First-principles data

Within r2SCAN, La2AuAl6Ge4 [R-3m] is found to have a calculated Eg^SOC of 0.00 eV. Within r2SCAN+rVV10, Bi4InSe7 [P-3m1] is found to have a calculated Eg^SOC of 0.00 eV. Mg7RuMo16O56 [P1] was studied in HSE06, where its calculated Eg^SOC equals 2.24 eV, its crystal density equals 3.46 g/cm^3 and its signed distance to the hull of all other phases (positive above) equals 8 meV/atom. TaW2Se2S4 [P3m1] was studied in r2SCAN+rVV10, where its calculated Eg^SOC equals 0.00 eV. Within r2SCAN, BaPt2Sn2 [C2/m] is found to have a calculated Eg^SOC of 0.00 eV. europium thioaluminate (EuAl2S4) [Fddd] was studied in HSE06, where its calculated Eg^SOC equals 2.66 eV. Ra2CeIrO6 [Fm-3m] was studied in r2SCAN, where its calculated Eg^SOC equals 0.00 eV. LaAtBr [Cmcm] was studied in HSE06, where its calculated Eg^SOC equals 0.00 eV. Within r2SCAN, Fe3Ni2Pt4 [C2/m] is found to have a calculated Eg^SOC of 0.00 eV.